Computed values

formula; symmetry; system; method; remark; result
Ba2SiO4; P21/m; -2.4% biaxial strain in the (100) plane; r2SCAN50; -; calculated Eg^dir 9.325 eV
CsCl-type potassium hydride; -; -; HSE06; -; calculated Eg^dir 4.728 eV
triclinic SrAg2GeS2Se2; P1; -; r²SCAN; -; calculated Eg^dir 0.596 eV
orthorhombic CsCuSe (cesium copper selenide); Cmcm; +2.4% uniaxial deformation along [100]; PBE0+SOC; -; "calculated Eg^dir 3.383 eV; strain energy 1.076 meV atom⁻¹; stress along the uniaxial loading direction (positive for tension) 0.383 GPa"
C4H21NO6; P21/m; at 0.5 GPa; HSE06+D3(BJ); -; calculated Eg^dir 6.335 eV
hexagonal Sr3Sb2P; P-62m; same cell size and shape as Ba3Sb2P; TM; doubtful: the gap is so narrow that the bands may be crossed or inverted; calculated Eg^dir 0.811 eV
cubic LiNbPtZn intermetallic; F-43m; -; LC-ωPBE; -; calculated Eg^dir 5.605 eV
tetragonal magnesium sulfide (MgS); P4_2/mnm; -1% isotropic strain within the (110) plane; HLE16; -; calculated Eg^dir 5.100 eV
tetragonal barium orthogermanate (Ba2GeO4); I4/mmm; (001) surface, 12.9 Å thick layer; HSE06; -; calculated Eg^dir 3.374 eV
In4GaAs2Sb3; Imm2; (010) surface, 8.9 Å film; HISS; -; calculated Eg^dir 1.046 eV
C24H18N6; P-1; at 0.5 GPa; PBEsol+D3; -; calculated Eg^dir 0.224 eV
cubic K3TaS4 (potassium tantalum sulfide); P-43m; -; HSE06; -; calculated Eg^dir 4.082 eV